Calculated properties

cobalt(II) sulfide (P4/nmm) by PBE+D3(BJ) => unit cell volume 60.02 Å³, number of formula units Z 2
Ba3Ca (P63/mmc) by DFT (r2SCAN) => unit cell volume 478.4 Å³, number of formula units Z 2
Li3In (Fm-3m) by DFT (r2SCAN) => unit cell volume (16 atoms) 293.4 Å³
NbFeNi14 (P4/mmm) by DFT (r2SCAN) => unit cell volume (16 atoms) 176.3 Å³, volume per atom 11.02 Å³
Ba2In (Pnma) by DFT-PBEsol => unit cell volume 495.4 Å³, number of formula units Z 4
BaSnP2Se8 (P-3) by r²SCAN+rVV10 => unit cell volume (Z = 1) 316.4 Å³
La5N4 (Immm) by DFT (r2SCAN) => unit cell volume (Z = 2) 373.3 Å³
Ba16OSe15 (Im-3m) by hybrid DFT (HSE06) => unit cell volume 2276 Å³, number of atoms in the cell 64